{"formula": "BaRhPtBi₂", "sg": "P2₁/m", "xc": "r2SCAN+rVV10", "principal EFG component Vzz at the Ba site [×10²¹ V/m²]": -2.43, "EFG asymmetry parameter η at the Ba site": 0.86, "Ba quadrupolar coupling constant CQ (absolute value) [MHz]": 13.8, "highest Ba NQR frequency [MHz]": 7.72, "principal EFG component Vzz at the Rh site [×10²¹ V/m²]": 4.01, "EFG asymmetry parameter η at the Rh site": 0.68}